First-principles data

We ran PBEsol+D3(BJ) on BaHOBr [P63mc] and found that its theoretical electronic band gap is 4.40 eV.